* intermetallic LiTaPtZn (F-43m, #216): PET-OMat-S (machine-learned potential) unit-cell volume 235.8 Å³, number of atoms in the cell 16
* Al3SbSeS2 (Cm): rev-vdW-DF2 cell volume 305.5 Å³, number of formula units Z 2
* YAl2N3 (Cmc21): r2SCANh conventional cell volume (Z = 4) 296.2 Å³
* intermetallic TaPd3 (R-3m, #166): GGA-PBEsol unit-cell volume (hexagonal axes) 180.2 Å³, number of formula units Z 3